{"compound": "triclinic Br5 In3 Sn1", "space_group": "P1̄", "method": "r2SCAN+rVV10", "magnetic moment [μB per formula unit]": 0.00}
{"compound": "rhombohedral B1 Na1 O2", "space_group": "R3̄c", "method": "r2SCAN+rVV10", "net moment per formula unit [μB]": 0.00}
{"compound": "MoZn2", "space_group": "P63/mmc", "method": "DFT-r2SCAN", "net magnetic moment [μB/formula unit]": 0.00}
{"compound": "orthorhombic Al1 Ge1", "space_group": "Cmcm", "method": "DFT-r2SCAN", "total spin moment per formula unit [μB]": 0.00}
{"compound": "NaMgBeF5", "space_group": "C2/c", "method": "DFT-r2SCAN", "magnetic moment per formula unit [μB]": 0.00}
{"compound": "tetragonal Cd1 Mg2 Ti1", "space_group": "P4/mmm", "method": "DFT (LDA)", "remark": "not the ground state", "net magnetic moment [μB/formula unit]": 0.00}
{"compound": "TaCo2Ni", "space_group": "P4/mmm", "method": "DFT-r2SCAN", "magnetic moment [μB/formula unit]": 0.88}
{"compound": "monoclinic F1 O3 Tl3", "space_group": "Pm", "method": "r2SCAN+rVV10", "magnetic moment [μB/formula unit]": 0.00}
{"compound": "trigonal Br6 Cd1 Cr1 Tl1", "space_group": "P312", "method": "DFT-HSE06", "remark": "another spin order may be lower", "magnetic moment [μB/formula unit]": 3.00}
{"compound": "trigonal Cr1 S3 Si1", "space_group": "P3̄1m", "method": "r2SCAN+rVV10", "magnetic moment per formula unit [μB]": 0.00}
{"compound": "orthorhombic Fe5 Hg1", "space_group": "Cmmm", "method": "mBEEF", "remark": "another spin order may be lower", "magnetic moment [μB/formula unit]": 13.44}
{"compound": "monoclinic Br6 Pd1 Zn2", "space_group": "C2", "method": "r2SCAN+rVV10", "net moment m per formula unit [Bohr magnetons]": 0.00}
{"compound": "tetragonal Mn5 Mo6 Nb4", "space_group": "P4₂/mnm", "method": "DFT-PBE", "net magnetic moment [μB per formula unit]": 0.00}
{"compound": "LiB3O2N2", "space_group": "P21/m", "method": "DFT-HSE06", "net magnetic moment [μB/formula unit]": 0.00}
{"compound": "rhombohedral SmOF", "method": "HISS", "remark": "other calculations of this phase find no net moment", "net magnetic moment [μB/formula unit]": 5.00}
{"compound": "tetragonal Be1 C1 O3", "space_group": "P4₁22", "method": "DFT-r2SCAN", "total magnetic moment [μB/formula unit]": 0.00}
{"compound": "orthorhombic B4 Fe2 Ir2 Rh1 Y2", "space_group": "Fmmm", "method": "DFT-r2SCAN", "net magnetic moment [μB per formula unit]": 0.00}
{"compound": "trigonal Bi1 Si3 Sn3", "space_group": "P3̄m1", "method": "DFT-r2SCAN", "magnetic moment [μB/formula unit]": 0.00}
{"compound": "hexagonal Ca2 O8 V3", "space_group": "P6₃", "method": "r2SCAN+U", "net moment m per formula unit [Bohr magnetons]": 0.00}
{"compound": "O3-NaTiO₂", "method": "r2SCAN+rVV10", "remark": "the magnetic order is undecided", "magnetic moment per formula unit [μB]": 0.00}
{"compound": "cubic Bi1 Cs2 Rb1 Te3", "space_group": "P2₁3", "method": "r2SCAN+rVV10", "total magnetic moment [μB/formula unit]": 0.00}
{"compound": "CsLiHf2S5", "space_group": "Cmcm", "method": "r2SCAN+rVV10", "net magnetic moment [μB per formula unit]": 0.00}
{"compound": "rhombohedral Al2 Fe3 Nb3", "space_group": "R3̄m", "method": "DFT-r2SCAN", "magnetic moment per formula unit [μB]": 0.00}
{"compound": "orthorhombic Ba1 Sn1", "space_group": "Cmcm", "method": "DFT-r2SCAN", "net magnetic moment [μB per formula unit]": 0.00}